SrIn2O4 (Pnma) by HSE -> volume of the conventional unit cell 370.4 Å³, number of atoms in the cell 28
PaFe4P12 (Im-3) by r²SCAN -> volume of the conventional unit cell (Z = 2) 466.5 Å³
CaCuO2 (Cmmm) by HSE -> volume of the conventional unit cell (Z = 4) 188.1 Å³
Hf2 O1 (P-3m1, #164) by r²SCAN -> volume of the conventional unit cell (Z = 1) 45.47 Å³, volume per atom 15.16 Å³
W3Te (P4/nmm) by r²SCAN -> volume of the conventional unit cell 154.4 Å³, number of atoms in the cell 8
Sc6GeS3 (P21/m) by r²SCAN -> volume of the conventional unit cell 396.6 Å³, number of formula units Z 2
Al2 Cr2 Nb1 V1 (P-3m1, #164) by r²SCAN -> volume of the conventional unit cell (Z = 1) 89.82 Å³
S2 Sb2 Te1 (C2/m, #12) by HSE06+D3(BJ) -> volume of the conventional unit cell 253.3 Å³, number of atoms in the cell 10
Hf1 O5 Zn3 (Pc, #7) by r²SCAN -> volume of the conventional unit cell 832.3 Å³, number of atoms in the cell 72
monazite-type lanthanum arsenate (P21/c, #14) by r2SCAN+rVV10 -> volume of the conventional unit cell (Z = 4) 329.3 Å³
RbBa4P3O (I4/mcm) by r2SCAN+rVV10 -> volume of the conventional unit cell 1067 Å³, number of atoms in the cell 36
Pt1 V1 (Pm-3m, #221) by GGA-PBEsol -> volume of the conventional unit cell 29.15 Å³, number of formula units Z 1
BaSrZnWO6 (F-43m) by r²SCAN -> volume of the conventional unit cell (40 atoms) 519.6 Å³
As1 Bi2 P1 Rb4 Sr4 (I4mm, #107) by HSE -> volume of the conventional unit cell 1039 Å³, number of atoms in the cell 24
Al1 K1 Se2 (I-42d, #122) by LDA -> volume of the conventional unit cell (16 atoms) 429.8 Å³
B1 La1 S3 (C2/m, #12) by GGA-PBEsol -> volume of the conventional unit cell 375.0 Å³, number of formula units Z 4, volume per atom 18.75 Å³